tetragonal Al1 Na1 S2 (space group I-42d, tetragonal) / DFT (r2SCAN) / unit cell volume: 358.7 Å³ / number of formula units Z: 4
Tl2Hg3S4 (space group C2/c) / r²SCAN+rVV10 / unit cell volume: 915.5 Å³ / number of atoms in the cell: 36
AlTaO4 (space group C2/m) / HSEsol / unit cell volume (Z = 4): 276.7 Å³
tetragonal As2 Fe2 K1 (space group I4/mmm, tetragonal) / DFT (PBEsol) / unit cell volume (10 atoms): 188.5 Å³ / volume per atom: 18.85 Å³
orthorhombic Co1 Rh1 (space group Pnma, orthorhombic) / DFT (r2SCAN) / unit cell volume (8 atoms): 100.8 Å³ / volume per atom: 12.59 Å³
MgInPSe (space group Pmn21) / r²SCAN+rVV10 / unit cell volume: 207.1 Å³ / number of atoms in the cell: 8 / volume per atom: 25.89 Å³
Cs4(CN)Br3 (space group Aem2) / DFT (r2SCAN) / volume of the conventional unit cell (Z = 4): 1281 Å³ / volume per atom: 35.58 Å³
hexagonal VN (vanadium mononitride) (space group P6_3/mmc, hexagonal) / DFT (PBE) / unit-cell volume: 34.82 Å³ / number of atoms in the cell: 4
orthorhombic Ag2 Au1 In1 Sn1 (space group Fmm2, orthorhombic) / PET-OMat-S (machine-learned potential) / volume of the unit cell: 431.2 Å³ / number of atoms in the cell: 20 / volume per atom: 21.56 Å³
monoclinic Ca1 Cl5 Ni1 (space group C2/c, monoclinic) / DFT (PBE) / unit cell volume (Z = 4): 622.3 Å³
NiMnCr2O6 (space group R3) / r²SCAN+U / cell volume (hexagonal axes, 30 atoms): 288.6 Å³
tetragonal Al1 Mn1 Pt2 (space group I4/mmm, tetragonal) / DFT (r2SCAN) / unit-cell volume: 117.3 Å³ / number of formula units Z: 2
LuCu6Ta7O22 (space group R-3) / DFT (r2SCAN) / cell volume (hexagonal axes, Z = 3): 1287 Å³ / volume per atom: 11.92 Å³
Pb3Zn3(TeO6)(PO4)2 (space group P321) / DFT (r2SCAN) / cell volume V (23 atoms): 317.6 Å³
monoclinic Al1 Ga3 N3 P3 Sc2 (space group Cm, monoclinic) / RPBE / conventional cell volume (Z = 2): 407.8 Å³
tetragonal Ba1 H1 Li1 Se1 (space group P4/nmm, tetragonal) / DFT (PBEsol) / unit cell volume: 177.9 Å³ / number of atoms in the cell: 8
monoclinic ordered Ge0.4Si0.6 (space group C2/m, monoclinic) / GFN1-xTB (tight binding) / unit cell volume: 457.3 Å³ / number of atoms in the cell: 20
ScGa2AlO6 (space group C2/m) / DFT (PBEsol) / volume of the conventional unit cell: 202.9 Å³ / number of atoms in the cell: 20
monoclinic Cu1 Rb1 Te3 Zr1 (space group P2_1/m, monoclinic) / r²SCAN+rVV10 / unit cell volume (12 atoms): 373.9 Å³
monoclinic Cu8 O7 (space group Cm, monoclinic) / DFT (r2SCAN) / cell volume V: 334.5 Å³ / number of formula units Z: 2 / volume per atom: 11.15 Å³
Rh6Al2B (space group Fm-3m) / r²SCAN+SOC / unit cell volume (Z = 4): 475.5 Å³ / volume per atom: 13.21 Å³
cubic Mo4 Ta1 Y1 (space group F-43m, cubic) / DFT (PBE) / unit cell volume (Z = 4): 443.2 Å³
D022 TaGa3 / DFT (PBEsol) / cell volume (8 atoms): 123.1 Å³
monoclinic Al1 Ga1 La1 (space group C2/m, monoclinic) / hybrid DFT (HSE06) / volume of the unit cell: 280.6 Å³ / number of atoms in the cell: 12
UReO6 (space group P4/mmm) / MACE-MPA-0 (machine-learned potential) / cell volume: 128.8 Å³ / number of formula units Z: 1
AgTcO4 (space group I41/a) / DFT-LDA / unit cell volume (Z = 4): 292.4 Å³
triclinic Ag7 Cu2 (space group P-1, triclinic) / DFT (PBEsol) / volume of the unit cell (Z = 1): 139.9 Å³
trigonal B2 C1 S2 Si1 (space group P3m1, trigonal) / DFT (r2SCAN) / cell volume V (18 atoms): 236.9 Å³
orthorhombic As2 Ga2 N1 Sb1 (space group Imm2, orthorhombic) / MACE-MPA-0 (machine-learned potential) / unit cell volume (Z = 2): 257.7 Å³
orthorhombic Ga1 Ir2 Zn1 (space group Cmmm, orthorhombic) / DFT (PBEsol) / conventional cell volume (Z = 2): 108.1 Å³
monoclinic ordered Sn0.75Si0.25O2 (space group P2/m, monoclinic) / vdW-DF3-opt1 / volume of the conventional unit cell: 134.1 Å³ / number of atoms in the cell: 12
orthorhombic Al1 Zr1 (space group Pbcm, orthorhombic) / DFT (r2SCAN) / volume of the unit cell: 471.4 Å³ / number of atoms in the cell: 24